DFT results

r²SCAN+U+rVV10 predicts that CuFe2GeC2O4F12 (C2/c) has a stabilisation energy of non-collinear magnetic order with respect to the lowest-energy collinear order of 4.5 meV per magnetic atom, a stabilisation energy of non-collinear magnetic order at fixed crystal structure of 4.1 meV per magnetic atom, a stabilisation energy of non-coplanar magnetic order with respect to the lowest-energy planar or collinear order of 0.0 meV per magnetic atom, an energy lowering from the trial's own spin structure to the most stable one found, whether collinear or non-collinear of 4.5 meV per magnetic atom and a stabilization energy of the lowest collinear or noncollinear state relative to the ferromagnet of 68 meV per magnetic atom.